{"formula": "rubidium potassium telluride (RbK5Te3)", "sg": "C2/c", "xc": "r2SCAN+rVV10", "mean Bader charge (Rb) [e]": 0.74, "mean Bader charge (K) [e]": 0.78, "mean Bader charge (Te) [e]": -1.54}
{"formula": "Br2 C1 Se4", "sg": "Pna21", "case": "uniaxially strained by +1.5% along [010], zero transverse strain", "xc": "rVV10", "remark": "doubtful: it relaxed to a cell whose proportions differ from the given one's by over 8%", "hole mass (harmonic mean over directions) [m_e]": 2.961, "energy relative to the unstrained cell [meV/atom]": 0.339, "uniaxial stress, positive in tension [GPa]": 0.261}
{"formula": "Th2Cu2Sn", "sg": "P4/mbm", "xc": "r2SCAN+rVV10, for the best-conducting or the mean polarisation", "remark": "above a zero of ε1 at 0.98 eV that is too damped to count", "energy of the lowest plasmon for the best-conducting or the mean polarisation [eV]": 13.89}
{"formula": "La6 N1 P2 Se3", "sg": "C2/m", "xc": "r2SCAN+rVV10", "formation energy [eV/atom]": -2.02}
{"formula": "copper titanium molybdenum selenide (Cu6TiMoSe8)", "sg": "P-42m", "xc": "r²SCAN", "mean phonon frequency (Cu) [cm-1]": 140, "mean phonon frequency (Ti) [cm-1]": 289, "mean phonon frequency (Mo) [cm-1]": 224, "mean phonon frequency (Se) [cm-1]": 161}
{"formula": "GaAlSe3", "sg": "Cc", "case": "electrons", "xc": "HSE06 with spin–orbit coupling", "Seebeck coefficient at 900 K (doping 1e+18 per cm³) [μV/K]": -593, "Seebeck coefficient at 900 K (doping 1e+19 per cm³) [μV/K]": -396, "Seebeck coefficient at 900 K (doping 1e+20 per cm³) [μV/K]": -211, "Seebeck coefficient at 900 K (doping 1e+21 per cm³) [μV/K]": -77}
{"formula": "Ge1 Hf2 O8 Ti1", "sg": "C222", "case": "lattice parameters set to Hf2SnGeO8 values", "xc": "HSE", "computed band gap [eV]": 4.36}
{"formula": "ordered NaZnAs0.5P0.5", "sg": "P-4m2", "xc": "PBEsol+D3", "computed smallest direct gap [eV]": 0.208}
{"formula": "C8H8O2", "sg": "P-1", "xc": "r2SCAN+rVV10", "distance to the next valence band [eV]": 0.28}
{"formula": "La2Rh3AuGa4", "sg": "P-4m2", "xc": "r²SCAN", "absorption of a small sphere in water (400 to 700 nm) [μm²/μm³]": 20, "absorption of a small sphere in water (700 to 1350 nm) [μm²/μm³]": 6.5}
{"formula": "strontium oxide (SrO)", "sg": "P63/mmc", "case": "+2% equibiaxial strain in (11-20)", "xc": "DD-r2SCANH", "computed smallest direct gap [eV]": 5.483, "median energy of the optical transitions [eV]": 11.05, "experimental value": "unstrained SrO (NaCl structure, Fm-3m): smallest direct gap 5.79 eV (2 K, at X)"}
{"formula": "B13 C2 Li1", "sg": "Imma", "xc": "r²SCAN", "elastic constant (C44) [GPa]": 10.4, "elastic constant (C55) [GPa]": 229, "elastic constant (C66) [GPa]": 36.6}